{"compound": "Cd (0001) contact to 1L-MoSi2N4", "method": "r2SCAN+rVV10 with HSE06 band edges", "remark": "this method failed a lab check: a barrier's change between two contacts, against spectra", "electron barrier [eV]": 0.0649, "hole barrier [eV]": 2.31}
{"compound": "C14H12F2N4O4", "space_group": "Cc", "method": "r2SCAN+rVV10", "electron effective mass [m_e]": 23.00}